DFT results

## In2GaPSb2 (I-4m2)
GGA-PBEsol results
frequency of the lowest Γ-point optical mode (negative values denote imaginary frequencies): 41.41 cm^-1
α_V/3 (300 K): 5.571 ppm/K
macroscopic Grüneisen parameter at room temperature: 0.652
C_p(300 K): 142.20 J/(mol K)
absolute entropy at 298.15 K: 232.50 J/(mol K)

## Na2O (Fm-3m)
PET-OMAD-S (machine-learned potential) results
α_V/3 (300 K): 26.16 ppm/K
macroscopic Grüneisen parameter at room temperature: 1.421
C_p(300 K): 69.42 J/(mol K)
absolute entropy at 298.15 K: 76.56 J/(mol K)
observed: heat capacity = 69.12 J/(mol K) (298 K), standard entropy = 75.3 J/(mol K) (298 K)

## Ac3TiBi5 (P63/mcm)
PBEsol, quasi-harmonic to first order, at constant pressure, with the electrons' part, if any results
C_p at room temperature (PBEsol): 227.7 J/(mol K)

## YTaSe4 (P2/c)
GGA-PBEsol results
frequency of the lowest Γ-point optical mode (negative values denote imaginary frequencies): 42.72 cm^-1
α_V/3 (300 K): 7.817 ppm/K
macroscopic Grüneisen parameter at room temperature: 0.960
C_p(300 K): 144.24 J/(mol K)
absolute entropy at 298.15 K: 232.92 J/(mol K)